Calculated properties

We ran r²SCAN + spin-orbit coupling on β-potassium ditelluride (remark: The undoped crystal's own electrons and holes change the coefficient by 10 μV/K or more up to 10¹⁹ per cm³ at 900 K, and the second set's often at heavier doping and lower temperature too. Those values hang on the gap, and on giving electrons and holes the same relaxation time. r2SCAN usually makes a gap too narrow. HSE06 gives these bands a gap of 1.19 eV) and found that its undoped Seebeck coefficient (a, 600 K) is -119 μV/K and its undoped Seebeck coefficient (a, 900 K) is -126 μV/K. We ran DFT-r2SCAN on MgCu2GeTe4 (I-42m) and found that its net magnetic moment is 0.00 μB/atom. We ran DFT-r2SCAN on Ga3RhSc3Ge2 (P-62m) and found that its mean interband ε2 from 800 to 2500 nm is 17. We ran DFT-r2SCAN on Cs3AgSe2O8 (P-3m1) and found that its energy above hull is 29 meV/atom, its cohesive energy is 3.61 eV/atom and its density is 4.78 g/cm³.